DFT results

Crystal, Symmetry, Functional, Result
BSi₂Sb, I4̄2d, SevenNet-0 (machine-learned potential), elastic constant C44 25.32 GPa; Poisson's ratio (Hill average) 0.397; longitudinal speed of sound in a polycrystal 5.011 km/s; transverse speed of sound in a polycrystal 2.075 km/s; elastic Debye temperature 261.1 K
La₂In₂Sn, C2/m, DFT (r2SCAN), energy of formation -0.7 eV/atom
ErRu₂Ge₂, I4/mmm, DFT (r2SCAN), interband ε2 (3 eV) 9.5; interband ε2 (5 eV) 9.1
Y2PdSi, Amm2, DFT (r2SCAN), states at the Fermi level per eV per atom of its element (Y 4d) 0.46; states at the Fermi level per eV per atom of its element (Pd 4d) 0.11; states at the Fermi level per eV per atom of its element (Si 3p) 0.41